Q: What does HSE06 give for Mo2WAl intermetallic (Fm-3m)?
A: The conventional cell volume is 243.6 Å³ and the number of atoms in the cell is 16.

Task: estimate the PBEsol result for ordered Sn0.5Ge0.5S2 (I-4).
Answer: conventional cell volume 305.2 Å³ and number of atoms in the cell 12

Task: estimate the PET-OMAD-S+D3(BJ) (machine-learned potential) result for Sc2In2AlN5 (R3m).
Answer: conventional cell volume (hexagonal axes) 326.6 Å³, number of atoms in the cell 30 and volume per atom 10.89 Å³

Q: What does r2SCAN+rVV10 give for the mercury indium phosphide HgInP2 (P-4m2)?
A: The conventional cell volume (Z = 1) is 99.84 Å³.

Task: estimate the HSEsol result for gamma-CuTi-type AgZr.
Answer: conventional cell volume 77.88 Å³ and number of formula units Z 2

Task: estimate the HSE06+D3 result for anticotunnite Cs2Se.
Answer: conventional cell volume (Z = 4) 493.1 Å³ and volume per atom 41.09 Å³

Task: estimate the vdW-DF3-opt2 result for the magnesium zinc oxide Mg2ZnO3 (P-3m1).
Answer: conventional cell volume (Z = 1) 57.42 Å³ and volume per atom 9.570 Å³

Task: estimate the r2SCAN+D4 result for the lithium platinum telluride LiPt4Te4 (R-3m).
Answer: conventional cell volume (hexagonal axes, Z = 3) 585.1 Å³

Task: estimate the PET-OMat-S (machine-learned potential) result for double perovskite MoNiSr2O6 (I4/m) (remark: not the ground state).
Answer: conventional cell volume 251.2 Å³ and number of formula units Z 2

Q: What does HSE06 give for Cd3BeSeTe3 (R3m)?
A: The conventional cell volume (hexagonal axes, Z = 3) is 736.2 Å³.

Q: What does SevenNet-0 (machine-learned potential) give for SnY2La2GeO (Cmcm)?
A: The conventional cell volume (28 atoms) is 728.6 Å³.

Q: What does r²SCAN give for the niobium silicide Nb2Si (I4/mcm)?
A: The conventional cell volume is 195.3 Å³ and the number of formula units Z is 4.

Task: estimate the PBEsol+D3(BJ) result for BiSrSbO6 (P312).
Answer: conventional cell volume 137.7 Å³, number of formula units Z 1 and volume per atom 15.30 Å³

Task: estimate the r2SCAN+rVV10 result for C10H12BrNO2 (P2_1).
Answer: conventional cell volume (52 atoms) 497.6 Å³ and volume per atom 9.570 Å³

Task: estimate the PBE result for Sr2HfGeO6 (Fm-3m).
Answer: conventional cell volume 510.1 Å³ and number of formula units Z 4

Q: What does r²SCAN give for the magnesium mercury sulfide MgHgS2 (R-3m)?
A: The conventional cell volume (hexagonal axes) is 289.6 Å³ and the number of formula units Z is 3.

Task: estimate the PBEsol result for KRbFBr (Pmmm).
Answer: conventional cell volume (Z = 1) 106.2 Å³

Q: What does r2SCAN+rVV10 give for KLiSc2Te4 (R-3m)?
A: The conventional cell volume (hexagonal axes) is 691.2 Å³ and the number of atoms in the cell is 24.

Task: estimate the PBEsol result for CoPtFe6 intermetallic (P-6m2) (remark: not the ground state).
Answer: conventional cell volume (8 atoms) 95.39 Å³

Task: estimate the PET-OMat-S (machine-learned potential) result for YTiSi (P4/nmm).
Answer: conventional cell volume 123.4 Å³, number of atoms in the cell 6 and volume per atom 20.57 Å³

Task: estimate the HSE06 result for Zn4NiPtScLa (Amm2).
Answer: conventional cell volume 291.1 Å³ and number of atoms in the cell 16

Task: estimate the r²SCAN result for the iridium platinum germanide IrPtGe (Pnma).
Answer: conventional cell volume (Z = 4) 192.0 Å³

Q: What does r²SCAN give for CsCuHfS3 (Cmcm)?
A: The conventional cell volume (Z = 4) is 571.4 Å³.

Task: estimate the r2SCAN+D4 result for rock-salt MnO (Fm-3m).
Answer: conventional cell volume 85.36 Å³ and number of formula units Z 4